DFT results

Compound & Space group & Method & Result \\
\hline
ZnTe & F-43m & PBE+D4 & unit-cell volume (Z = 4) 225.6 Å³; volume per atom 28.20 Å³ \\
In5GaN3Sb3 & Pmm2 & SevenNet-l3i5 (machine-learned potential) & unit-cell volume (Z = 1) 284.9 Å³ \\
BaPdBiO6 & P312 & rMS-RPBEl & unit-cell volume 152.2 Å³; number of formula units Z 1 \\
WMo & Cmmm & PET-MAD-S 1.6 (machine-learned potential) & unit-cell volume 63.44 Å³; number of formula units Z 2 \\
AuAlTe2 & I-42d & DFT-r2SCAN & unit-cell volume 480.2 Å³; number of atoms in the cell 16 \\
LaMoN3 & R3c & r2SCANh & unit-cell volume (hexagonal axes) 391.8 Å³; number of atoms in the cell 30; volume per atom 13.06 Å³ \\
Co4SiGe3 & Cm & PET-OMat-S (machine-learned potential) & unit-cell volume 207.3 Å³; number of atoms in the cell 16 \\
CdZnTe2 & P3m1 & r2SCAN+D3(BJ) & unit-cell volume 123.9 Å³; number of formula units Z 1; volume per atom 30.99 Å³ \\